First-principles data

Q: What does r2SCAN give for Ca8MgCu2 in C2/m?
A: The quadrupole coupling size (Cu) is 3.03 MHz and the highest NQR line (Cu) is 1.71 MHz.

Task: estimate the r2SCAN result for MgMn$_{3}$Ru$_{3}$As$_{4}$ in P-6m2, No. 187.
Answer: quadrupole coupling size (Mn) 28.6 MHz, highest NQR line (Mn) 8.53 MHz, field gradient Vzz (Ru) 4.77 ×10²¹ V/m², field gradient's asymmetry (Ru) 0.95, quadrupole coupling size (Ru) 53.1 MHz and highest NQR line (Ru) 14.2 MHz

Q: What does r²SCAN+U give for Sr$_{2}$Cu(BO$_{3}$)$_{2}$ in C2/m, No. 12?
A: The quadrupole coupling size (Cu) is 45.4 MHz, the highest NQR line (Cu) is 22.9 MHz, the field gradient Vzz (B) is 2.73 ×10²¹ V/m², the field gradient's asymmetry (B) is 0.25, the quadrupole coupling size (B) is 2.68 MHz and the highest NQR line (B) is 1.36 MHz.

Q: What does r²SCAN+rVV10 give for Rb$_{5}$NbS$_{4}$Cl$_{2}$ in Amm2, No. 38?
A: The quadrupole coupling size (Cl) is 3.49 MHz and the highest NQR line (Cl) is 1.75 MHz.